First-principles data

Compound  Space group  Method  Result
ScTi5Ru6  Immm, no. 71  DFT (r2SCAN)  elastic constant C11 350 GPa; elastic constant C12 113 GPa; elastic constant C13 182 GPa; elastic constant C22 418 GPa; elastic constant C23 112 GPa; elastic constant C33 352 GPa
ZnSnSbAs  Cc, no. 9  HSE06 with spin–orbit coupling  intrinsic thermopower along the third most conductive direction at room temperature -690 μV K⁻¹; intrinsic thermopower along the third most conductive direction at 600 K -352 μV K⁻¹; intrinsic thermopower along the third most conductive direction at 900 K -254 μV K⁻¹